HfWC [Pnma] was studied in GGA-PBEsol, where its cell volume V equals 164.9 Å³ and its number of formula units Z equals 4.
Within EAM (force field), Ni<sub>2</sub>CoFe [P4/mmm] is found to have a cell volume V (Z = 1) of 44.59 Å³.
GaAl<sub>2</sub>N<sub>3</sub> [P3m1] was studied in CHGNet 0.3.0 (machine-learned potential), where its cell volume V equals 131.6 Å³, its number of formula units Z equals 2 and its volume per atom equals 10.97 Å³.
Within GGA-PBE, Al<sub>3</sub>Ag [Cmmm] is found to have a cell volume V of 134.7 Å³, a number of formula units Z of 2 and a volume per atom of 16.83 Å³.
Within GGA-PBE, cubic Laves phase Rh<sub>2</sub>Y is found to have a cell volume V of 429.2 Å³, a number of formula units Z of 8 and a volume per atom of 17.88 Å³.
Within PET-OMat-S (machine-learned potential), Y2Pt2Ni [Immm] is found to have a cell volume V (Z = 2) of 199.6 Å³.
Within r²SCAN+SOC, Rb2PdHg2Cl8 [C2/m] is found to have a cell volume V (Z = 2) of 739.5 Å³.
Within SCAN, WYB<sub>4</sub> [P6/mmm] is found to have a cell volume V (Z = 1) of 59.78 Å³.